DFT results

Compound & Space group & Method & Conventional cell volume [Å³] & Number of formula units Z & Volume per atom [Å³] \\
\hline
Cu$_3$AsTe$_4$ & I-42m, No. 121 & r2SCAN & 423.8 & 2 & 26.49 \\